Computed values

Formula  Method  Remark  Result
cubic BaSnO3 (100) on zircon-type HfSiO4 (110)  r²SCAN+rVV10 with HSE06 band edges  -  valence band offset of BaSnO3 with respect to HfSiO4 0.768 eV; conduction band offset of BaSnO3 with respect to HfSiO4 -3.94 eV
orthorhombic perovskite NaMgF3 (001) on rhombohedral Sr3P2O8 (01-12)  r²SCAN+rVV10 with HSE06 band edges  -  valence band offset of NaMgF3 with respect to Sr3P2O8 -2.18 eV; conduction band offset of NaMgF3 with respect to Sr3P2O8 -0.108 eV
cubic Ge (110) on tetragonal AlInAs2 (100) [zincblende (110)]  r²SCAN+rVV10 with dielectric-dependent hybrid r²SCAN band edges  not checked against measurements  valence band offset of Ge with respect to AlInAs2 0.84 eV; conduction band offset of Ge with respect to AlInAs2 -0.14 eV
hexagonal InN (11-20) on orthorhombic BaMgF4 (010)  r²SCAN+rVV10 with HSE06 band edges  -  valence band offset of InN with respect to BaMgF4 4.51 eV; conduction band offset of InN with respect to BaMgF4 -4.27 eV